DFT results

Formula & Space group & System & Functional & Remark & Result \\
\hline
AsHf$_{2}$O$_{2}$ & I4/mmm & - & r2SCAN meta-GGA & - & shear modulus μ 82 GPa; E 213 GPa \\
Cs$_{4}$CuKO$_{2}$Te & P4/mmm & - & r2SCANh & - & theoretical E$_{g}$ (direct) 1.768 eV \\
HfK$_{2}$Se$_{6}$Y$_{2}$ & C2/m & - & r2SCAN+rVV10 & - & convex hull distance ΔE$_{hull}$ 14 meV atom⁻¹; crystal binding energy relative to isolated atoms 4.94 eV/atom; crystallographic density D$_{x}$ 4.64 g/cc; formation energy per atom including spin-orbit coupling -1.904 eV/atom \\
Y7MnBr12 & R-3, rhombohedral & - & r2SCAN+rVV10 & - & occupation n_4d per Y atom 1.8; band center ε_4d − E$_{VBM}$ of occupied Y states -2.82 eV; occupation n_3d per Mn atom 5.6; band center ε_3d − E$_{VBM}$ of occupied Mn states -2.44 eV; occupation n_4p per Br atom 5.4; band center ε_4p − E$_{VBM}$ of occupied Br states -5.22 eV \\
Ta4Mn3Os & Pmmm & (111) surface, no spin & r2SCAN meta-GGA & - & surface energy γ 3.25 J m-2 \\
CsMnTe$_{2}$ & C2/m & - & r2SCAN+rVV10 & - & net magnetic moment μ 0.00 μ_B/atom \\
ordered Sr$_{0.5}$Ca$_{0.5}$N$_{2}$ & C2 & - & HSE06 hybrid DFT & - & theoretical band gap E$_{g}$ 0.27 eV \\
Bi$_{2}$Sn & C2/m & tin-119 Mössbauer spectra & r2SCAN+rVV10 & - & Sn Mössbauer shift δ (w.r.t. CaSnO$_{3}$ or SnO$_{2}$) 2.52 mm/s; QS(Sn) -0.26 mm/s; electric field gradient (EFG) V$_{zz}$ at tin nuclei 3.15 ×10²¹ V/m²; asymmetry parameter of the electric field gradient at Sn 0.25 \\
RhPt9Al2 & P4/mmm & - & r2SCAN meta-GGA & - & plasma energy 4.01 eV; rms electron group velocity at E$_{F}$ 3.19 ×10⁵ m/s; ρ$_{0λ}$ product 11.1 ×10⁻¹⁶ Ω m²; lowest plasma frequency ω$_{p}$ 3.28 eV; largest principal plasma frequency 4.32 eV; resistivity × MFP along the best axis 9.85 ×10⁻¹⁶ Ω m² \\
YBi12O20 & I23 & - & r2SCAN meta-GGA & - & ⟨q$_{Bader}$⟩(Y) 2.17 e; ⟨q$_{Bader}$⟩(Bi) 1.89 e; ⟨q$_{Bader}$⟩(O) -1.24 e \\
Cu$_{2}$La$_{5}$ & C2/c & - & r2SCAN meta-GGA & - & occupation n_5d per La atom 2.3; band center ε_5d − E$_{F}$ of occupied La states -1.22 eV; occupation n_4f per La atom 0.1; band center ε_4f − E$_{F}$ of occupied La states -1.07 eV; occupation n_3d per Cu atom 9.6; band center ε_3d − E$_{F}$ of occupied Cu states -3.36 eV \\
CuPt$_{3}$RhTa & R3m & - & r2SCAN+rVV10 & - & theoretical band gap E$_{g}$ 0.00 eV \\
Te$_{2}$ZnZr & Amm2 & - & r2SCAN meta-GGA & - & mean atomic volume 24.0 Å³ per atom \\
AlO$_{4}$SmSr & I4mm & - & r2SCAN meta-GGA & - & ⟨q$_{Bader}$⟩(Sr) 1.57 e; ⟨q$_{Bader}$⟩(Sm) 2.15 e; ⟨q$_{Bader}$⟩(Al) 2.59 e; ⟨q$_{Bader}$⟩(O) -1.58 e \\
Ag$_{2}$CoF$_{6}$Mg & P2$_{1}$/c & - & r2SCAN+U & - & shear modulus μ 28.5 GPa; E 77.9 GPa; transverse contraction ratio 0.37; crystallographic density D$_{x}$ 5.60 g/cc; K 96.0 GPa; Ranganathan–Ostoja-Starzewski anisotropy index 0.11 \\
FeO$_{3}$Zn & P$\bar{1}$ & - & r2SCAN+U & - & shortest Fe–O distance 1.82 angstrom; shortest Zn–O distance 1.97 angstrom \\
AgPd$_{4}$Pt$_{4}$ & I4/mmm & - & r2SCAN meta-GGA & - & theoretical E$_{g}$ (with SOC) 0.00 eV \\
NaGeAs & P63mc & on the lattice of NaGeP & r2SCAN meta-GGA & - & theoretical band gap E$_{g}$ 0.84 eV \\
Fm$\bar{3}$m Ir(110)/P6$_{3}$/mmc Ti(10$\bar{1}$1) junction & - & - & r2SCAN+rVV10 & - & work of separation per unit area 6.77 J m-2; shortest interfacial contact distance 2.39 angstrom; work function of Ir minus that of Ti 0.983 eV \\
Rb$_{2}$W$_{2}$O$_{7}$ (rubidium ditungstate) & P2$_{1}$/c & - & r2SCAN meta-GGA & - & B$_{0}$ 56 GPa \\
skippenite (Bi2TeSe2) & R-3m & neutral Bi vacancy, Bi-rich & r2SCAN+rVV10 & - & E$_{f}$ (unrelaxed) 3.45 eV \\
HfPt$_{9}$Zn$_{2}$ & P4/mmm & - & r2SCAN meta-GGA & - & asymmetry parameter of the electric field gradient at Hf 0.00; electric field gradient (EFG) V$_{zz}$ at zinc nuclei 0.29 ×10²¹ V/m²; asymmetry parameter of the electric field gradient at Zn 0.00 \\
Ga$_{2}$GeMgN$_{4}$ & I$\bar{4}$2m & 600 K & r2SCAN meta-GGA & - & lattice contribution to the thermal conductivity along a within one grain of size 100 nm 17 W/mK; lattice contribution to the thermal conductivity along b within one grain of size 100 nm 17 W/mK; intragrain lattice thermal conductivity along c for a grain size of 100 nm 18 W/mK \\
γ-tellurium dioxide & - & Se$_{O}$ (next to 1 Te), 1 out of 16 & HSE06 hybrid DFT & - & substitutional energy 2.26 eV \\
CaMg2CrN4 & Pmn21 & at 600 K & r2SCAN meta-GGA & - & lattice contribution to the thermal conductivity along a within one grain of size 100 nm 4.4 W/mK; lattice contribution to the thermal conductivity along b within one grain of size 100 nm 2.8 W/mK; intragrain lattice thermal conductivity along c for a grain size of 100 nm 3.9 W/mK \\
Co2MnO6 & P-1 & - & r2SCAN+U+rVV10 & - & ⟨q$_{Bader}$⟩(Co) 1.68 e; ⟨q$_{Bader}$⟩(Mn) 2.00 e; ⟨q$_{Bader}$⟩(O) -0.89 e \\
C$_{10}$H$_{18}$O$_{4}$Sn$_{2}$ & P$\bar{1}$ & - & r2SCAN with spin–orbit coupling & - & valence-band spin-splitting energy 0.00 meV; valence-band spin-splitting coefficient α 0.00 eV Å; spin splitting of the conduction band 0.00 meV; k-linear conduction-band spin-splitting coefficient 0.00 eV Å \\
BaO$_{6}$SiTe & P$\bar{3}$1c & - & r2SCAN shifted to the HSE06 gap & - & refractive index perpendicular to the c axis at 589 nm 1.80; n$_{c}$(589 nm) 1.77 \\
GaIr$_{2}$Ti & Fm$\bar{3}$m & - & GAM & doubtful: the cell is unstable against strain in DFT & second-order elastic constant C$_{11}$ 104.7 GPa; second-order elastic constant C$_{12}$ 275.2 GPa; second-order elastic constant C$_{44}$ 136.7 GPa \\
MgO$_{6}$PtSr$_{3}$ & R$\bar{3}$c & 300 K & r2SCAN meta-GGA & - & wavenumber below which vibrational modes carry 50% of the heat current 70 1/cm; wavenumber below which vibrational modes carry 90% of the heat current 171 1/cm \\
Ag$_{5}$F$_{2}$Se & Cm & - & r2SCAN meta-GGA & - & product of resistivity and electron mean free path along the least favourable axis 66.5 ×10⁻¹⁶ Ω m² \\
Hf3Mn2Cu & P4/mmm & - & r2SCAN meta-GGA & - & electric field gradient (EFG) V$_{zz}$ at manganese nuclei -0.20 ×10²¹ V/m²; asymmetry parameter of the electric field gradient at Mn 0.00; Mn NQCC (absolute value) 1.59 MHz; max. NQR freq. (Mn) 0.476 MHz; electric field gradient (EFG) V$_{zz}$ at copper nuclei -1.24 ×10²¹ V/m²; asymmetry parameter of the electric field gradient at Cu 0.00 \\